MgTiO3 (magnesium titanium trioxide) in P-1, triclinic, for T = 600 K by DFT (r2SCAN) => lattice thermal conductivity within one 100 nm grain (a) 6.2 W/(m K), lattice thermal conductivity within one 100 nm grain (b) 5.3 W/(m K), lattice thermal conductivity within one 100 nm grain (c) 3.3 W/(m K)
GdRu2B2 in Fddd, orthorhombic by DFT (r2SCAN) => rms displacement along one axis at 298 K (Gd) 0.088 Å, rms displacement along one axis at 298 K (Ru) 0.071 Å, rms displacement along one axis at 298 K (B) 0.086 Å
Zn2Be3Si5N10 in I212121, orthorhombic by DFT (r2SCAN) => density 4.00 g/cm³, cohesive energy 5.45 eV/atom
RbSeF6 in R-3m, rhombohedral by DFT (r2SCAN) => electron effective mass 7.00 electron masses
BaTe(100)/Gd2Ti2O7(100) heterointerface by r²SCAN+rVV10 with HSE06 band edges (remark: 4f levels left out) => valence offset (film less substrate) 2.67 eV, conduction offset (film less substrate) 0.219 eV
C2H4N2S2 in P21/c by PET-OMat-S+D3(BJ) (machine-learned potential) => volume 11.8 Å³ per atom
wurtz-kesterite Li2ZnSnSe4, antimony on the tin site by r²SCAN with HSE06 band edges => unpaired electrons (charge +1) 0.00, unpaired electrons (charge 0) 1, unpaired electrons (charge -1) 0.00
Ba4Sn3O10 in Cmce, orthorhombic by DFT (r2SCAN) => strongest infrared line 354 cm-1, strongest infrared line's intensity 940 km/mol, total infrared intensity 11143 km/mol, highest polar longitudinal frequency 791 cm-1
HP-potassium triborate in C2/c, monoclinic by DFT (r2SCAN) => mean on site force constant (K) 42 N/m, mean on site force constant (B) 571 N/m, mean on site force constant (O) 438 N/m
Zr3AlN in Cmcm, orthorhombic by DFT (r2SCAN) => magnetic moment 0.00 μB per atom
Mn5Pd6Ag in Immm, orthorhombic by DFT (r2SCAN) => formation energy -0.48 eV per atom
PtCuZn4 in C2/m, monoclinic by DFT (r2SCAN) => absorption of a small sphere in water (400 to 700 nm) 20 μm²/μm³, absorption of a small sphere in water (700 to 1350 nm) 2.3 μm²/μm³
PdSn2 in Pnnm, orthorhombic by DFT (r2SCAN) => density of states within about 0.2 eV of the Fermi level 0.373 states/eV per atom, Drude plasma energy (mean over directions) 5.845 eV, resistivity times mean free path, ρλ (mean over directions) 13.14 10⁻¹⁶ Ω m²
α-BaTi(PO4)2, holes by r²SCAN + spin-orbit coupling => Seebeck coefficient at 900 K (doping 1e+18 per cm³) 803 μV/K, Seebeck coefficient at 900 K (doping 1e+19 per cm³) 605 μV/K, Seebeck coefficient at 900 K (doping 1e+20 per cm³) 407 μV/K, Seebeck coefficient at 900 K (doping 1e+21 per cm³) 211 μV/K
Lu3CdN in Pm-3m by DFT (r2SCAN) => permittivity at 633 nm (ε1) 12, permittivity at 633 nm (ε2) 13
vertical MoS2/PtS2 heterostructure of monolayers by r²SCAN+rVV10 with HSE06 band edges => electron barrier from the lower sheet into the upper 0.0985 eV
CaRh2O4 in Fd-3m, cubic, electrons by r²SCAN + spin-orbit coupling => highest power factor over relaxation time (300 K) 24 ×10¹⁰ W/(m K² s), highest power factor over relaxation time (600 K) 54 ×10¹⁰ W/(m K² s), highest power factor over relaxation time (900 K) 69 ×10¹⁰ W/(m K² s)
Hf2PdN in R-3m, rhombohedral by PET-OMat-S (machine-learned potential) => lowest optical phonon at the zone centre (negative if imaginary) 72.75 cm⁻¹
In2GaSn in Fm-3m, 119Sn Mössbauer spectrum by DFT (r2SCAN) => isomer shift against CaSnO3 or SnO2 (Sn) 2.77 mm/s, quadrupole splitting (Sn) 0.00 mm/s
thortveitite-type manganese(II) pyrovanadate by r²SCAN+U => density 3.84 g/cm³, energy above competing phases -16 meV/atom; vs observed: density = 3.8 g/cm³ (thortveitite type, X-ray)
Y3In2Al in P4/mmm, tetragonal by DFT (r2SCAN) => states at the Fermi level per eV per atom of its element (Y 4d) 0.57, states at the Fermi level per eV per atom of its element (In 5s) 0.052, states at the Fermi level per eV per atom of its element (In 5p) 0.16, states at the Fermi level per eV per atom of its element (Al 3p) 0.18
In4S3 in Pnnm, electrons by r²SCAN + spin-orbit coupling (remark: The undoped crystal's own electrons and holes change the coefficient by 10 μV/K or more up to 10¹⁸ per cm³ at 900 K, and the second set's often at heavier doping and lower temperature too. Those values hang on the gap, and on giving electrons and holes the same relaxation time. r2SCAN usually makes a gap too narrow. HSE06 gives these bands a gap of 1.03 eV) => highest power factor over relaxation time (with a coefficient of at least 100 microvolt per K, 300 K) 2.4 ×10¹⁰ W/(m K² s), highest power factor over relaxation time (with a coefficient of at least 100 microvolt per K, 600 K) 17 ×10¹⁰ W/(m K² s)
CsPb2NpCl8 in P-1, triclinic by r²SCAN+rVV10 => electron mass (at 5° from the normal to the ab plane) 0.56 m_e, electron mass (at 11° from [110]) 0.93 m_e, electron mass (at 9° from [1−10]) 2.9 m_e
Tl3IBrF in P21/m, monoclinic by r²SCAN+rVV10 => electron effective mass 0.58 electron masses
CaCoN3 in C2/m, monoclinic by DFT (r2SCAN) => mean on site force constant (Ca) 107 N/m, mean on site force constant (Co) 385 N/m, mean on site force constant (N) 475 N/m
BaCaMg10 in Pmmm, orthorhombic by DFT (r2SCAN) => states at the Fermi level per eV per atom of its element (Ba 5d) 1.48, states at the Fermi level per eV per atom of its element (Ca 3d) 0.81
L12 Ni3Co in Pm-3m by HISS (remark: without LO-TO splitting) => highest zone-center phonon 315 cm⁻¹
Ti3S4 in Cmmm by DFT (r2SCAN) => magnetic moment 0.00 μB per atom
TlBS3 in P21/c by DFT (r2SCAN) => elastic constant (C44) 8.3 GPa, elastic constant (C55) 13.5 GPa, elastic constant (C66) 10.5 GPa, elastic constant (C15) -1.5 GPa, elastic constant (C25) 3.8 GPa, elastic constant (C35) -22.1 GPa
V3Ru in Cmcm, orthorhombic by DFT (r2SCAN) => elastic constant (C11) 427 GPa, elastic constant (C12) 144 GPa, elastic constant (C13) 146 GPa, elastic constant (C22) 368 GPa, elastic constant (C23) 213 GPa, elastic constant (C33) 357 GPa
CaY3In8 in R3m, rhombohedral by OFR2 (remark: doubtful: it includes the strain energy of another functional's geometry) => formation energy -0.42 eV per atom
Ga2Te5 (digallium pentatelluride) in I4/m, tetragonal, +2.25% strain applied along the [100] axis by HSE12 (remark: without LO-TO splitting) => highest zone-center phonon 240 cm⁻¹